DFT results

r²SCAN+rVV10 predicts that a TaB₂(101̄1) (P6/mmm)/ZnTe(110) (F4̄3m) stack has a minimum distance across the interface d_min of 2.19 Å and an interface dipole Δ of -0.00758 eV.
r²SCAN+rVV10 predicts that Fm-3m Ag(100) on P21/c ZrO2(110) has a minimum distance across the interface d_min of 2.39 Å and an interface dipole Δ of 0.728 eV.
r²SCAN+rVV10 predicts that an InGaAs₂(001) (P4̄m2) [zincblende (100)]/InP(100) (F4̄3m) stack, lattice match 2 has a closest atomic contact across the interface of 2.41 Å.
r²SCAN+rVV10 predicts that I4/mcm Mo5Ge3(100) on I41md TaAs(001) has a minimum distance across the interface d_min of 2.63 Å and a Φ(Mo₅Ge₃) − Φ(TaAs) of -0.283 eV.